DFT results

r2SCAN+rVV10 gives TlGeI3 (space group Pnma) a bulk over shear modulus of 2.07, a longitudinal sound speed of 2.43 km/s, a transverse sound speed of 1.32 km/s, a mean sound speed of 1.47 km/s, a Debye temperature of 133 K and a minimum lattice thermal conductivity of 0.26 W/(m K).
r2SCAN+rVV10 gives C22H10Br2F4 (space group P-1) a bulk over shear modulus of 2.23, a longitudinal sound speed of 3.07 km/s, a transverse sound speed of 1.62 km/s, a mean sound speed of 1.82 km/s, a Debye temperature of 242 K and a minimum lattice thermal conductivity of 0.71 W/(m K).
r2SCAN+U predicts that KMnO2 (space group P21/m) has a bulk over shear modulus of 2.35, a longitudinal sound speed of 5.40 km/s, a transverse sound speed of 2.82 km/s, a mean sound speed of 3.15 km/s, a Debye temperature of 382 K and a minimum lattice thermal conductivity of 1.0 W/(m K).
r2SCAN gives ordered CaPt2Ge0.5Si1.5 (space group P-4m2) (remark: metallic, and in good metals electrons carry most of the heat) a bulk over shear modulus of 4.53, a longitudinal sound speed of 4.28 km/s, a transverse sound speed of 1.77 km/s, a mean sound speed of 2.00 km/s, a Debye temperature of 229 K and a minimum lattice thermal conductivity of 0.64 W/(m K).
r2SCAN predicts that Mn3RhIr12 (space group P4/mmm) (remark: metallic, and in good metals electrons carry most of the heat) has a bulk over shear modulus of 1.66, a longitudinal sound speed of 5.32 km/s, a transverse sound speed of 3.08 km/s, a mean sound speed of 3.42 km/s, a Debye temperature of 422 K and a minimum lattice thermal conductivity of 1.1 W/(m K).
r2SCAN predicts that ordered Hf0.75Ti0.25O2 (space group P-1) has a bulk over shear modulus of 2.18, a longitudinal sound speed of 5.90 km/s, a transverse sound speed of 3.15 km/s, a mean sound speed of 3.52 km/s, a Debye temperature of 469 K and a minimum lattice thermal conductivity of 1.4 W/(m K).
r2SCAN+rVV10 gives BaAu2Bi2 (space group P21/m) (remark: metallic, and in good metals electrons carry most of the heat) a bulk over shear modulus of 3.35, a longitudinal sound speed of 2.83 km/s, a transverse sound speed of 1.31 km/s, a mean sound speed of 1.47 km/s, a Debye temperature of 144 K and a minimum lattice thermal conductivity of 0.33 W/(m K).
r2SCAN+rVV10 gives Cs2NaInBi2 (space group Ibam) a bulk over shear modulus of 2.21, a longitudinal sound speed of 2.18 km/s, a transverse sound speed of 1.16 km/s, a mean sound speed of 1.29 km/s, a Debye temperature of 112 K and a minimum lattice thermal conductivity of 0.21 W/(m K).